Calculated properties

compound & space group & case & functional & result \\
\hline
La2RhPt6B & R-3m & - & r2SCAN meta-GGA & hull distance 92 meV atom⁻¹; cohesion energy 6.19 eV/atom; DOS(E$_{F}$) 0.60 per eV per atom; γ$_{band}$ 14.2 mJ/(mol K²); density ρ 13.99 g/cc; formation enthalpy with spin-orbit coupling -0.801 eV/atom \\
FeCo4In5 & P4/mmm & - & PBEsol+DMFT & coefficient of the T-linear term in the electronic heat capacity 61.11 mJ/(mol K²) \\
ZrMg$_{4}$N$_{4}$ & P$\bar{1}$ & - & r2SCAN meta-GGA & S$_{vib}$(50 K) 4.5 J/(mol K); S$_{vib}$(100 K) 26.1 J/(mol K); S$_{vib}$(200 K) 90.0 J/(mol K); S$_{vib}$(298 K) 149.4 J/(mol K); S$_{vib}$(600 K) 283.5 J/(mol K); S$_{vib}$(1000 K) 392.4 J/(mol K) \\
Cu$_{2}$LaF$_{6}$ & C2/m & - & r2SCAN meta-GGA & hull distance 134 meV atom⁻¹; cohesion energy 4.67 eV/atom; DOS(E$_{F}$) 0.30 per eV per atom; γ$_{band}$ 6.30 mJ/(mol K²); density ρ 4.75 g/cc \\
AgCoLa$_{2}$C & P4/mmm & - & r2SCAN meta-GGA & hull distance 0.0 meV atom⁻¹; cohesion energy 4.87 eV/atom; DOS(E$_{F}$) 0.45 per eV per atom; γ$_{band}$ 5.30 mJ/(mol K²); density ρ 7.10 g/cc \\
Al$_{4}$CuCo$_{2}$Ir & R$\bar{3}$m & - & PBEsol+DMFT & coefficient of the T-linear term in the electronic heat capacity 16.456 mJ/(mol K²) \\
NbBa$_{2}$S$_{2}$Se$_{2}$ & I4/mmm & - & PBEsol+DMFT & coefficient of the T-linear term in the electronic heat capacity 15.099 mJ/(mol K²) \\
SrLaAg3 & Cmcm & - & r2SCAN meta-GGA & hull distance 35 meV atom⁻¹; cohesion energy 3.13 eV/atom; DOS(E$_{F}$) 0.55 per eV per atom; γ$_{band}$ 6.50 mJ/(mol K²); density ρ 6.60 g/cc \\
GaBNP & Pmc2$_{1}$ & - & r2SCAN meta-GGA & lowest ω$_{opt}$(Γ) (< 0 if imaginary) 137.6 cm-1; orientation-averaged linear thermal expansion coefficient α$_{L}$(300 K) 4.432 ppm/K; average Grüneisen parameter at room temperature 0.949; Cp (300 K) 67.68 J/(mol K); entropy (298.15 K) 56.80 J/(mol K) \\
Rh$_{5}$V & - & film, in (010) orientation,, ~11 Å thick & PBEsol+DMFT & coefficient of the T-linear term in the electronic heat capacity 16.068 mJ/(mol K²) \\
Rh$_{2}$Li$_{2}$P & P4/mbm & - & r2SCAN meta-GGA & hull distance 0.0 meV atom⁻¹; cohesion energy 4.13 eV/atom; DOS(E$_{F}$) 0.27 per eV per atom; γ$_{band}$ 3.15 mJ/(mol K²); density ρ 5.69 g/cc \\
VHf$_{4}$N$_{4}$(100) surface & I4/m & 6.9 Å thick & PBEsol+DMFT & coefficient of the T-linear term in the electronic heat capacity 18.648 mJ/(mol K²) \\